First-principles data

kesterite Ag₂ZnSiS₄ | r2SCAN | net magnetic moment μ: 0.00 μB per atom
intermetallic Sc₅MgAl₃ (#193) | r2SCAN | net magnetic moment μ: 0.14 μB per atom
L12 TiPt₃ | r2SCAN | net magnetic moment μ: 0.00 μB per atom
V2Pd9Ga (P4/mmm) | r2SCAN | net magnetic moment μ: 0.00 μB per atom
intermetallic Y₃CoNi (#12) | r2SCAN | net magnetic moment μ: 0.00 μB per atom
Ag₆NbF₁₂ (silver niobium fluoride) (#148) | r2SCAN | net magnetic moment μ: 0.05 μB per atom
ScTiSb (scandium titanium antimonide) (#139) | r2SCAN | net magnetic moment μ: 0.00 μB per atom
In₃AlGeSiAs₄ (#8) | r2SCAN+rVV10 | net magnetic moment μ: 0.00 μB per atom
Co₃Sn₅Sb (cobalt tin antimonide) (#10) | r2SCAN | net magnetic moment μ: 0.00 μB per atom
UNb₂O₇ (uranium niobium oxide) (#63) | r2SCAN+U | net magnetic moment μ: 0.20 μB per atom
SrRuTeO₆ (#163) | PBEsol | net magnetic moment μ: 0.22 μB per atom
Cu₂ZnO₄ (copper zinc oxide) (#227) | r2SCAN+U | net magnetic moment μ: 0.57 μB per atom
intermetallic CoNi₂Cu₂Al₅ (#99) | vdW-DF-cx | net magnetic moment μ: 0.04 μB per atom
Na₂Fe₃(PO₄)₃ (#15) | r2SCAN+U | net magnetic moment μ: 0.00 μB per atom
GeNbO₄ (#109) | r2SCAN | net magnetic moment μ: 0.00 μB per atom
Gd₃BiO₄Cl₄ (#38) | r2SCAN | net magnetic moment μ: 0.58 μB per atom